| Formula | Symmetry | Functional | Remark | Result |
|---|---|---|---|---|
| monoclinic Gd12Ga4O23 | #6 | r2SCAN | the magnetic order is undecided | total magnetic moment per formula unit 28.00 μB |
| rhombohedral iron sesquioxide | #167 | WC | other calculations of this phase find no net moment | total spin moment 2.00 μB/formula unit |
| orthorhombic Cu2CdSiTe2S2 | #42 | HSE06 | - | net magnetic moment 0.00 μB/formula unit |
| hexagonal Sc3Mg3Pt2 | #189 | r2SCAN | - | magnetic moment 0.00 μB per formula unit |
| Sr2Y2O5 | Cmcm | r2SCAN | - | net magnetic moment 0.00 μB/formula unit |
| hexagonal KFeO3 | #194 | r2SCAN+U | - | net moment 0.00 μB/formula unit |
| monoclinic NaNiTe2 | #15 | LAK | another spin order may be lower | total spin moment per formula unit 0.70 μB |
| C10H6Cl6CuN2 | C2/c | r2SCAN+rVV10 | - | net moment per formula unit 0.00 μB |
| hexagonal magnesium scandium selenide | #178 | r2SCAN | - | magnetic moment 0.00 μB/formula unit |
| cubic CdZn3Se4 | #215 | HSEsol | - | net moment 0.00 μB/formula unit |
| orthorhombic Rb2AgNbS4 | #70 | r2SCAN+rVV10 | - | magnetic moment 0.00 μB per formula unit |
| monoclinic Hg3TiMoO2F8 | #7 | r2SCAN | - | total magnetic moment 0.00 μB/formula unit |
| orthorhombic Sc5Hf6N12 | #63 | r2SCAN | - | total spin moment per formula unit 0.00 μB |
| tetragonal Mn2FeIn | #123 | PBEsol | another spin order may be lower | total spin moment 7.08 μB/formula unit |
| Zr2GeTe2 | P-3c1 | r2SCAN+D4 | - | total spin moment 0.00 μB/formula unit |
| orthorhombic Fe2Sn | #65 | r2SCAN+rVV10 | - | magnetic moment 0.00 μB/formula unit |
| Ni2InAs | Pmmn | r2SCAN | - | total spin moment per formula unit 0.00 μB |
| triclinic CrTeBr | #2 | HISS | another spin order may be lower | net magnetic moment 3.0 μB per formula unit |
| hexagonal LiRhBi | #194 | r2SCAN | - | net moment per formula unit 0.00 μB |
| Mn2O3 | Fdd2 | r2SCAN+rVV10 | - | magnetic moment per formula unit 0.00 μB |
| Ga7GeTcSi7O28 | P1 | r2SCAN | the magnetic order is undecided | magnetic moment 4.00 μB/formula unit |
| KGdSSe | R3m | PBEsol+D3(BJ) | other calculations of this phase find no net moment | net magnetic moment 7.0 μB/formula unit |
| triclinic NiPdSe2 | #2 | r2SCAN | - | magnetic moment 0.00 μB per formula unit |
| tetragonal Co2NiP | #82 | r2SCAN | - | magnetic moment per formula unit 2.78 μB |